Computed values

Calculations on the (0001) surface of LiHf2ZrS6 (P-31m) (slab: large) with the study of adsorption in BEEF-vdW (on RPBE's structures) yield a standard deviation of the oxygen adsorption energy over the BEEF-vdW ensemble of 0.40 eV.